First-principles data

| formula | space group | case | theory | result |
|---|---|---|---|---|
| AlNi2Ca | P63/mmc, No. 194 | - | r2SCAN | elastic shear modulus 33.8 GPa; tensile modulus 87.3 GPa; Poisson's ratio ν 0.29; D_calc 4.25 g/cc; B 65.2 GPa; universal elastic anisotropy index 1.3 |
| ScAg2YO4 | P-3m1, No. 164 | holes | HSE06 + spin-orbit coupling | S at carrier concentration 1e+18 cm⁻³ and T = 600 K 834 uV/K; S at carrier concentration 1e+19 cm⁻³ and T = 600 K 635 uV/K; S at carrier concentration 1e+20 cm⁻³ and T = 600 K 437 uV/K; S at carrier concentration 1e+21 cm⁻³ and T = 600 K 239 uV/K |
| La2NiN3 | Immm | - | r2SCAN | Drude plasma energy ħΩ_p 2.07 eV; √⟨v_F²⟩ 3.25 ×10⁵ m/s; ρ0λ product 38.7 ×10⁻¹⁶ Ω m²; minimum plasma frequency 0.98 eV; largest principal plasma frequency 3.18 eV; resistivity scaling figure of merit ρλ for the best axis 17.6 ×10⁻¹⁶ Ω m² |
| Ga6V2Hf3 | Pmmn, No. 59 | - | r2SCAN | principal EFG component Vzz at the V site 4.59 ×10²¹ V/m²; electric field gradient asymmetry η at the vanadium nucleus 0.67; V NQCC (absolute value) 5.77 MHz; maximum vanadium nuclear quadrupole resonance (NQR) frequency 1.18 MHz |